Simulation summary

calcium rhodium palladium boride CaRh2PdB (P4/mmm, #123) by DFT-r2SCAN => unit cell volume (Z = 1) 74.05 Å³
Cd5MgS5Se (P3m1, #156) by PET-MAD-S 1.6 (machine-learned potential) => unit cell volume 305.7 Å³, number of atoms in the cell 12
HfZr intermetallic (P-6m2, #187) by SevenNet-l3i5 (machine-learned potential) => unit cell volume 46.04 Å³, number of atoms in the cell 2, volume per atom 23.02 Å³
Sc2VON2 (P-3m1, #164) by DFT-r2SCAN => unit cell volume (6 atoms) 63.30 Å³
GdSb17As6TeS35 (P1) by r2SCAN+rVV10 => unit cell volume 1483 Å³, number of formula units Z 1
Heusler TiFe2Sn (Fm-3m) by DFT-PBEsol => unit cell volume (Z = 4) 211.6 Å³
Ta5Ru intermetallic (C2/m, #12) by DFT-PBEsol => unit cell volume 201.8 Å³, number of atoms in the cell 12
Sr2SnPbO6 (Fm-3m) by DFT-r2SCAN => unit cell volume 571.7 Å³, number of atoms in the cell 40, volume per atom 14.29 Å³
BaBi2HfO6 (R3) by MACE-MPA-0+D3(BJ) (machine-learned potential) => unit cell volume (hexagonal axes) 493.3 Å³, number of formula units Z 3, volume per atom 16.44 Å³
Sb2S3 (R-3m, #166) by DFT (LDA) => unit cell volume (hexagonal axes) 344.5 Å³, number of atoms in the cell 15
InAl2N3 (Imm2) by DFT-r2SCAN => unit cell volume (12 atoms) 142.8 Å³, volume per atom 11.90 Å³
InAlB2N4 (P3m1, #156) by DFT-r2SCAN => unit cell volume (8 atoms) 74.14 Å³
gold tin antimonide Au4SnSb (R3, #146) by DFT-PBE => unit cell volume (hexagonal axes) 381.7 Å³, number of formula units Z 3
tantalum molybdenum nitride TaMoN2 (P3m1, #156) by DFT-PBEsol => unit cell volume 49.22 Å³, number of formula units Z 1
aluminum oxide Al2O3 (C2/c, #15) by PET-MAD-S 1.6+D3(BJ) (machine-learned potential) => unit cell volume (Z = 4) 228.7 Å³
InGaNSb (P3m1, #156) by DFT-PBEsol => unit cell volume (4 atoms) 85.64 Å³, volume per atom 21.41 Å³